DFT results

hexagonal CuHgZn14 (#187)
functional: r²SCAN+rVV10
volume of the conventional unit cell (Z = 1): 226.6 Å³
volume per atom: 14.16 Å³

cubic Li3NbS4 (#215)
functional: LDA
cell volume (Z = 1): 202.7 Å³

alpha-tungsten semicarbide (#164)
functional: BEEF-vdW
unit-cell volume (3 atoms): 38.00 Å³
volume per atom: 12.67 Å³

orthorhombic Mo2Ir (#63)
functional: MACE-MPA-0 (machine-learned potential)
unit cell volume (Z = 4): 182.2 Å³

Ag2In2S3Se (C2)
functional: r²SCAN+SOC
volume of the unit cell: 406.2 Å³
number of formula units Z: 2
volume per atom: 25.39 Å³

rhombohedral SnSSe (#160)
functional: HSE06+D3(BJ)
remark: doubtful: it relaxed to a cell whose proportions differ from the given one's by over 8%
unit cell volume (hexagonal axes): 405.0 Å³
number of atoms in the cell: 18

rhombohedral Li3Ti4NbO12 (#146)
functional: r2SCAN
cell volume (hexagonal axes): 604.2 Å³
number of atoms in the cell: 60

trigonal KFe4RuO8 (#162)
functional: r²SCAN+U
conventional cell volume (Z = 1): 172.5 Å³

orthorhombic PtTe (#63)
functional: PBEsol
conventional cell volume (8 atoms): 173.4 Å³
volume per atom: 21.67 Å³

cubic WMnFeAl (#216)
functional: r2SCAN
unit cell volume: 196.8 Å³
number of atoms in the cell: 16
volume per atom: 12.30 Å³

orthorhombic BaNdGaO4 (#19)
functional: HSE06
unit cell volume: 414.1 Å³
number of atoms in the cell: 28

WOF4 (P-1)
functional: r2SCAN
unit cell volume (24 atoms): 353.8 Å³

tetragonal HfVGe (#139)
functional: r2SCAN
conventional cell volume: 199.4 Å³
number of atoms in the cell: 12

Ag15Cd8Ge8BSe32 (P1)
functional: HSEsol
unit cell volume: 1608 Å³
number of atoms in the cell: 64

Au3InAl (P21/m)
functional: PET-MAD-S 1.6 (machine-learned potential)
unit cell volume: 192.5 Å³
number of atoms in the cell: 10

TiMn2 (I4/mmm)
functional: HSE06
cell volume (6 atoms): 72.56 Å³